| Crystal | Space group | System | Theory | Remark | Result |
|---|---|---|---|---|---|
| Zn3SbTe2 | Cmc21 | - | r2SCAN+rVV10 | - | mass per unit volume 5.70 g/cm3; energy relative to competing phases 93 meV atom⁻¹; cohesive energy 2.42 eV per atom; electronic density of states at the Fermi level N(EF) 0.31 per eV per atom |
| Cu3VSe4 | P-43m | Mg on Cu's site | r2SCAN with HSE06 band edges | - | (+/0) thermodynamic transition level above the valence band edge 0.78 eV; (+/0) thermodynamic transition level below the conduction band edge 0.95 eV |
| ordered LaMg0.8Zn0.2 | P4/mmm | - | DFT (r2SCAN) | - | magnetic moment per atom 0.0 μB/atom |
| SrZn2N2(10-11) surface | P-3m1 | - | DFT (r2SCAN) | - | valence band maximum below the vacuum level 3.0 eV |
| C9H5N | P-1 | pressurized to 1 GPa | PET-OMat-S+D3(BJ) (machine-learned potential) | without LO-TO splitting | highest optical phonon frequency at Γ 3157 cm^-1 |
| Li2ScNpO6 | R3 | - | DFT (r2SCAN) | - | ΔE_hull 67 meV atom⁻¹; cohesive energy 5.70 eV per atom; mass per unit volume 5.75 g/cm3; formation enthalpy with spin-orbit coupling -2.887 eV per atom |
| Cu2HgSiTeS3 | Cm | electrons | r2SCAN with spin–orbit coupling | The undoped crystal's own electrons and holes change the coefficient by 10 μV/K or more up to 10¹⁸ per cm³ at 600 K and up to 10¹⁹ at 900 K, and the second set's often at heavier doping and lower temperature too. Those values hang on the gap, and on giving electrons and holes the same relaxation time. r2SCAN usually makes a gap too narrow. HSE06 gives these bands a gap of 1.21 eV | maximum power factor divided by relaxation time at 300 K 3.8 ×10¹⁰ W/(m K² s); maximum power factor divided by relaxation time at 600 K 13 ×10¹⁰ W/(m K² s); maximum power factor divided by relaxation time at 900 K 26 ×10¹⁰ W/(m K² s) |
| LaZrSb | P4/nmm | - | r2SCAN+rVV10 | - | reflectivity at 450 nm 42 %; reflectivity at 550 nm 40 %; reflectivity at 633 nm 43 %; reflectivity at 650 nm 42 % |